[r2SCAN meta-GGA] Re3MoS4Te4 (R3m): cell volume V (hexagonal axes) = 787.9 Å³, number of atoms in the cell = 36
[HSE06 hybrid DFT] BaPdNiAl (R3m): unit-cell volume (hexagonal axes, Z = 3) = 271.2 Å³
[HSE06 hybrid DFT] Fe2GeO5 (P-1): cell volume V = 353.6 Å³, number of atoms in the cell = 32
[DFT (PBEsol)] IrZr3 (Pm-3n): cell volume V = 153.1 Å³, number of atoms in the cell = 8, volume per atom = 19.14 Å³
[r²SCAN+rVV10] InNa3Cl6 (Cmcm): volume of the conventional unit cell = 1036 Å³, number of formula units Z = 4
[r2SCAN meta-GGA] Ga2Pt2O7 (C2/m): unit cell volume (Z = 4) = 586.1 Å³
[DFT (PBE)] L21 FeRu2Si: unit cell volume = 205.6 Å³, number of formula units Z = 4
[rev-vdW-DF2] defect chalcopyrite Ga2CdTe4: unit cell volume = 453.3 Å³, number of atoms in the cell = 14
[r²SCAN+rVV10] MnCu2Rb2Te4 (C2/m): conventional cell volume (18 atoms) = 533.7 Å³
[PBEsol+SOC] Au2Nb (P6/mmm): conventional cell volume (3 atoms) = 50.23 Å³
[SevenNet-l3i5 (machine-learned potential)] ZnAg3YLa (Cm): unit-cell volume (Z = 2) = 278.0 Å³
[vdW-DF2] NiSi2 (Fm-3m): unit-cell volume (Z = 4) = 174.5 Å³